Computed values

Calculations on alpha-Sn with MACE-MPA-0 (machine-learned potential) yield a unit cell volume (8 atoms) of 286.4 Å³.
Calculations on Co2NiIr3 (P-62m) with r2SCAN meta-GGA yield a unit cell volume (Z = 1) of 77.16 Å³ and a volume per atom of 12.86 Å³.
Calculations on In3AlAs2Te3 (Cm) with HSE06 hybrid DFT yield a cell volume V (Z = 2) of 576.5 Å³ and a volume per atom of 32.03 Å³.
With r2SCAN+U, we obtain for AlCrO3 (C2/m) a volume of the unit cell (Z = 4) of 201.8 Å³.
With r2SCAN meta-GGA, we obtain for MgZn2-type ThMn2 a cell volume V of 243.7 Å³, a number of formula units Z of 4 and a volume per atom of 20.31 Å³.
With DFT (PBEsol), we obtain for Y3ScIn2N6 (Pmmm) a cell volume V (Z = 1) of 159.7 Å³ and a volume per atom of 13.31 Å³.
With DFT (PBEsol), we obtain for Cu3ScIn2O6 (C2/m) a unit cell volume of 319.7 Å³ and a number of atoms in the cell of 24.
Calculations on zinc-blende AlAs (F-43m) with DFT (PBEsol) yield a cell volume V of 183.4 Å³ and a number of atoms in the cell of 8.